Q: What does r²SCAN + SOC give for electrons in PbFCl-type barium hydride bromide?
A: The S (300 K, doping 1e+18 cm⁻³) is -414 uV/K, the S (300 K, doping 1e+19 cm⁻³) is -222 uV/K and the S (300 K, doping 1e+20 cm⁻³) is -73 uV/K.

Task: estimate the DD-RSH-CAM with spin-orbit coupling result for BIBO in C2.
Answer: theoretical DD-RSH-CAM minimum direct gap minus fundamental gap 0.44 eV

Task: estimate the HSE06 result for Tl<sub>2</sub>ReBr<sub>6</sub> in P-1.
Answer: theoretical bandgap energy 2.49 eV

Task: estimate the r²SCAN result for Au<sub>2</sub>InSb in R-3m.
Answer: C<sub>abs</sub>/V of a small sphere in water (400–700 nm) 8.7 μm²/μm³ and C<sub>abs</sub>/V of a small sphere in water (700–1350 nm) 1.6 μm²/μm³

Task: estimate the r²SCAN result for CaNiPtSi2 in I-4m2 (remark: metallic, and in good metals electrons carry most of the heat).
Answer: B/G 2.38, longitudinal elastic wave velocity (v<sub>l</sub>) 5.17 km/s, S-wave velocity V<sub>S</sub> 2.68 km/s, mean sound speed 3.00 km/s, T<sub>D</sub> 353 K and minimum lattice thermal conductivity 0.91 W m-1 K-1

Q: What does r²SCAN give for SnPt<sub>3</sub>O<sub>8</sub> in C2/m?
A: The density is 10.31 g cm⁻³, the average distance from each atom to its closest neighbor is 2.012 Å, the unit-cell edge length a is 9.145 Å, the lattice parameter b is 6.371 Å, the unit-cell parameter c is 6.476 Å and the conventional unit-cell parameter β is 134.8 °.

Task: estimate the PBEsol result for Hf2TaMo3 in P4mm.
Answer: average DOS within approximately ±0.2 eV of the Fermi level 0.987 states/eV per atom, G<sub>H</sub> 55.60 GPa, Hill-averaged Young's modulus 151.8 GPa, elastic stiffness constant C<sub>11</sub> 321.8 GPa, elastic stiffness constant C<sub>12</sub> 118.8 GPa and elastic stiffness constant C<sub>13</sub> 127.3 GPa

Task: estimate the r²SCAN result for RhSnAs in P2<sub>1</sub>/c.
Answer: color coordinate L* 74, a* (CIELAB colour) -2, CIE b* -5 and C* (CIELAB color) 5

Task: estimate the HSE06 result for TaCo<sub>2</sub>Cu in Immm.
Answer: atomic volume 12.1 Å³/atom

Q: What does r²SCAN+U give for BaFeBP<sub>2</sub>O<sub>9</sub> in P-1?
A: The ΔE<sub>hull</sub> is 23 meV atom⁻¹ and the density is 3.97 g cm⁻³.

Task: estimate the r²SCAN+U shifted to the HSE06 gap result for CsCoScF6 in C2/m.
Answer: long-wavelength limit of the optical refractive index n<sub>∞</sub> 1.49, ion-clamped dielectric constant 2.21, RI at 589 nm 1.50, double refraction at long wavelengths 0.025, Δn(589 nm) 0.027 and reciprocal dispersive power 72

Q: What does r²SCAN give for Cu3Al in P63/mmc?
A: The (ρλ)_max (worst transport axis) is 8.97 ×10⁻¹⁶ Ω m².

Q: What does r²SCAN give for PtCu<sub>2</sub>Ga<sub>2</sub> in C2/m?
A: The ε<sub>2</sub>^inter(3 eV) is 12 and the ε<sub>2</sub>^inter(5 eV) is 9.7.

Q: What does r²SCAN give for AgInGaSn in Pmm2?
A: The number of electrons in occupied 4s states per Ga atom is 1.3, the barycentre of the filled part of the Ga 4s band referenced to the Fermi energy is -5.93 eV, the number of electrons in occupied 4p states per Ga atom is 2.1, the barycentre of the filled part of the Ga 4p band referenced to the Fermi energy is -3.66 eV, the number of electrons in occupied 5s states per Sn atom is 1.5 and the barycentre of the filled part of the Sn 5s band referenced to the Fermi energy is -6.88 eV.

Task: estimate the r²SCAN+rVV10 with HSE06 band edges result for P21/m HfSe3(101) on P42/mbc PdSe(001).
Answer: VBO (HfSe<sub>3</sub> relative to PdSe) 0.232 eV and CBO (HfSe<sub>3</sub> relative to PdSe) 0.151 eV

Q: What does r²SCAN give for LaMg2Ge in P4/mmm (remark: metallic, and in good metals electrons carry most of the heat)?
A: The B/G is 1.41, the longitudinal elastic wave velocity (v<sub>l</sub>) is 4.69 km/s, the S-wave velocity V<sub>S</sub> is 2.83 km/s, the mean sound speed is 3.13 km/s, the T<sub>D</sub> is 320 K and the minimum lattice thermal conductivity is 0.68 W m-1 K-1.